Computed values

Crystal  Symmetry  Functional  Result
TiNbSnC  P-3m1  optB88-vdW  volume of the conventional unit cell 127.0 Å³; number of atoms in the cell 8
In3Al2N2P3  No. 160  MACE-MPA-0 (machine-learned potential)  conventional cell volume (hexagonal axes, Z = 3) 592.8 Å³
Ca2CdBi2  Cmc21  MACE-MPA-0 (machine-learned potential)  unit cell volume 625.0 Å³; number of formula units Z 4
LiCdSb  F-43m  HSE06+D3  unit cell volume 278.3 Å³; number of atoms in the cell 12
CsRbPtI6  No. 216  LAK  volume of the unit cell (Z = 4) 1529 Å³; volume per atom 42.49 Å³
nickeline (NiAs)  -  DFT (PBE)  unit cell volume (4 atoms) 58.14 Å³; volume per atom 14.53 Å³
CuAlSeTe  No. 9  DFT (PBEsol)  cell volume 383.8 Å³; number of formula units Z 4
HgIn  No. 166  DFT (PBE)  cell volume (hexagonal axes, Z = 3) 163.3 Å³; volume per atom 27.21 Å³
BiAs2S4  No. 1  r2SCAN+rVV10  volume of the conventional unit cell 345.1 Å³; number of atoms in the cell 14
Ca2Tl6N  P-3m1  r2SCAN+rVV10  conventional cell volume 233.3 Å³; number of formula units Z 1
ZrHfGa6  No. 123  MS2  volume of the unit cell 134.0 Å³; number of formula units Z 1; volume per atom 16.74 Å³
Rb2In2PbSn  No. 99  MACE-MPA-0 (machine-learned potential)  volume of the conventional unit cell (Z = 1) 229.1 Å³
Hg3Zn5S5Se3  No. 156  r2SCAN+rVV10  volume of the conventional unit cell 362.3 Å³; number of formula units Z 1; volume per atom 22.65 Å³
Ag3O  No. 162  DFT (PBEsol)  cell volume V (Z = 2) 118.1 Å³
MgIrPt2  No. 65  r2SCAN meta-GGA  unit-cell volume (8 atoms) 119.2 Å³
Li5Pd  P-62m  r2SCAN meta-GGA  volume of the conventional unit cell (6 atoms) 96.49 Å³; volume per atom 16.08 Å³
Nb2C  No. 62  revPBE  volume of the unit cell (12 atoms) 171.2 Å³
V2W3O14  R-3m  r2SCAN+D4  cell volume V (hexagonal axes) 791.2 Å³; number of atoms in the cell 57
Li2GaAlGe2  No. 216  DFT (PBE)  unit-cell volume 1763 Å³; number of formula units Z 16; volume per atom 18.37 Å³
YGe2  No. 191  DFT (PBEsol)  unit-cell volume 62.79 Å³; number of formula units Z 1; volume per atom 20.93 Å³
beta-Mg3As2  No. 164  PET-OMAD-S (machine-learned potential)  unit cell volume (Z = 1) 104.9 Å³
Hf3RuPd2  No. 123  DFT (PBEsol)  unit cell volume (Z = 1) 103.9 Å³; volume per atom 17.32 Å³
Ga4Al3As6Sb  I-4m2  GFN1-xTB (tight binding)  cell volume 660.0 Å³; number of atoms in the cell 28
H2HgNCl  Pmma  DFT-LDA  unit cell volume (Z = 2) 137.9 Å³
AgCu3OS  No. 160  PBE+U+D3  unit cell volume (hexagonal axes) 306.0 Å³; number of formula units Z 3
Co3Si2  No. 123  r2SCAN meta-GGA  conventional cell volume (10 atoms) 105.5 Å³
Rh2PdGa  No. 139  r2SCAN meta-GGA  unit cell volume 112.5 Å³; number of formula units Z 2
CdCu2O3  No. 156  DFT (PBEsol)  cell volume (Z = 2) 150.8 Å³
Cs3YBi2S6  No. 12  r2SCAN+rVV10  cell volume V 711.4 Å³; number of formula units Z 2
Ti2Mn3Si  P63/mmc  r2SCAN meta-GGA  unit-cell volume 150.6 Å³; number of atoms in the cell 12; volume per atom 12.55 Å³
Hf2Zr2S3Se5  P3m1  MACE-MPA-0+D3(BJ) (machine-learned potential)  cell volume 279.6 Å³; number of atoms in the cell 12
CsCl-type CsBr  No. 221  AM05  unit cell volume 81.46 Å³; number of atoms in the cell 2; volume per atom 40.73 Å³